| formula | space group | method | result |
|---|---|---|---|
| Ge1 O5 Sc2 | Amm2 | DFT-r2SCAN | unit cell volume (32 atoms) 388.8 Å³ |
| As2 Ga1 In3 P2 | Cm | DFT-PBEsol | unit-cell volume 405.5 Å³; number of formula units Z 2 |
| Bi2 Hf4 Li1 Na1 O12 | Pm | DFT-r2SCAN | unit-cell volume (20 atoms) 256.5 Å³ |
| Al3 As4 Ga1 | Cc | GFN1-xTB (tight binding) | volume of the unit cell (32 atoms) 711.7 Å³ |
| Mg1 Pt1 Rh1 Sc1 | P4/nmm | DFT-PBEsol | unit cell volume 126.4 Å³; number of atoms in the cell 8 |
| Ga2 Hf6 N1 | P4/mmm | PET-OMAD-S (machine-learned potential) | unit-cell volume (9 atoms) 160.3 Å³ |
| FeV2Se4 | Cm | DFT-r2SCAN | unit cell volume (Z = 2) 268.9 Å³ |
| Au2Se3 | Fdd2 | MACE-MPA-0 (machine-learned potential) | unit cell volume (40 atoms) 1036 Å³ |